First-principles data

- LaCoZn2Ga (P4/mmm, no. 123): r2SCAN+SOC spin magnetization μ₀M 0.11 T
- Ti5MoMn6 (Immm, no. 71): r2SCAN+SOC spin magnetization μ₀M 0.23 T
- Hf3CoN (Cmcm, no. 63): r2SCAN+SOC spin magnetization μ₀M 0.11 T
- FeCo7 (R-3m, no. 166): r2SCAN+SOC spin magnetization μ₀M 2.14 T
- AgMnF6 (P-1): r2SCAN+SOC spin magnetization μ₀M 0.23 T
- SrVRh2 (P4/mmm, no. 123): r2SCAN+SOC spin magnetization μ₀M 0.12 T
- ZrMn2Al5 (I4/mmm): r2SCAN+SOC spin magnetization μ₀M 0.53 T
- NiRh2Pt5 (Fmmm, no. 69): r2SCAN+SOC spin magnetization μ₀M 0.51 T
- V4SbTe8 (F-43m, no. 216): r2SCAN+SOC spin magnetization μ₀M 0.25 T
- AgNiSe2 (R-3m, no. 166): r2SCAN+SOC spin magnetization μ₀M 0.14 T
- FeCo2Pt9 (P4/mmm, no. 123): r2SCAN+SOC spin magnetization μ₀M 0.74 T
- Mn2Co4Ga2C (I4/mmm, no. 139): r2SCAN+SOC spin magnetization μ₀M 1.15 T